Computed values

We ran PBEsol on SnGe3Se3Te (Amm2, #38) and found that its E_f is -0.25 eV atom⁻¹.